| Crystal | Symmetry | System | Functional | me* [m_e] |
|---|---|---|---|---|
| olivine-type CoLiPO₄ | - | - | r²SCAN+U | 20.00 |
| C₄H₆N₄O₃S₂ | P1̄, #2 | pressure: 1 GPa | N12 | 3.00 |